First-principles data

Compound, Space group, Method, Colour CIELAB (L*), Colour CIELAB (a*), Colour CIELAB (b*), Colour CIELAB (C*)
La2Au3Ga, Imm2, r²SCAN, 76, -3, 9, 9
CuInSn2, R3m, r²SCAN, 89, 3, -2, 3
CaNi2Sb2, P4/nmm, r²SCAN, 68, 4, 4, 6
Ag3GeI2F6, C2/m, r²SCAN, 31, 3, -6, 7
TiMoP2, P-3m1, r²SCAN, 78, 0.00, 5, 5
Ta2Ga3Al4, C2/m, r²SCAN, 79, 0.00, -2, 2
TiMoZn2, P4/mmm, r²SCAN, 80, 0.00, -1, 1
Mg4Pd2PtAu, R-3m, r²SCAN, 84, 9, 3, 9